First-principles data

tetragonal lithium gold oxide (LiAuO₂) [I4₁22, no. 98] was studied in r2SCAN, where its electron effective mass for density of states calculations equals 3.9 m_e, its 300 K effective density of conduction-band states NC equals 1.9e+20 cm⁻³, its E_CB2 − E_CB1 equals 1.30 eV, its hole effective mass mh* equals 5.7 m_e, its m*_DOS,h equals 17 m_e and its effective density of states in the valence band at room temperature equals 1.8e+21 cm⁻³.